DFT (r2SCAN) predicts that Cr2TaNbO8 (Imm2, no. 44) (remark: other calculations of this phase find no net moment) has a total magnetic moment per formula unit of 6.0 μB.

rev-vdW-DF2 predicts that Ti6AlGaC (F-43m) (remark: another spin order may be lower) has a net moment of 2.02 μB/formula unit.

DFT (PBE) predicts that TiCrO4 (Pmn2_1, no. 31) has a net moment per formula unit of 2.00 μB.

DFT (r2SCAN) gives Sr5V3O13 (P6_3/m, no. 176) a magnetic moment of 0.00 μB/formula unit.

r²SCAN+rVV10 gives MgIn4Al2SiP8 (P2, no. 3) a net magnetic moment of 0.00 μB per formula unit.

DFT (r2SCAN) predicts that Ag2SiSe3 (Cmc2_1, no. 36) has a net moment of 0.00 μB/formula unit.

DFT (r2SCAN) predicts that Rb3NaIrO4 (C2/c, no. 15) has a total spin moment of 0.00 μB/formula unit.

r²SCAN+rVV10 gives Y5AuTe4 (I4/m, no. 87) a net moment of 0.00 μB/formula unit.

DFT (r2SCAN) gives BaSc2Si3O10 (P21/m) a total magnetic moment of 0.00 μB per formula unit.

hybrid DFT (HSE06) predicts that TiMnRu2 (P4/mmm, no. 123) (remark: other calculations of this phase find no net moment) has a total magnetic moment of 3.41 μB/formula unit.

DFT (r2SCAN) gives GdIrIn (P-62m) (remark: the magnetic order is undecided) a total magnetic moment of 0.00 μB per formula unit.

BEEF-vdW gives Li4Mg3O5 (R-3m) a magnetic moment per formula unit of 0.00 μB.

DFT (r2SCAN) predicts that La3AuC (C2/m, no. 12) has a net magnetic moment of 0.00 μB/formula unit.

DFT (r2SCAN) gives CePt3B (Pm-3m, no. 221) a total magnetic moment per formula unit of 0.49 μB.

HSE06+D3 predicts that Fe3(PO4)(OH)6·3H2O (R3m, no. 160) (remark: the magnetic order is undecided) has a net magnetic moment of 5.00 μB per formula unit.

r²SCAN+rVV10 gives In5Se (C2/m) a magnetic moment per formula unit of 0.00 μB.